First-principles data

Task: estimate the HISS result for WFe₄ (I4/mmm) (remark: doubtful: it relaxed to a cell whose proportions differ from the given one's by over 8%).
Answer: volume of the conventional unit cell 134.6 Å³ and number of formula units Z 2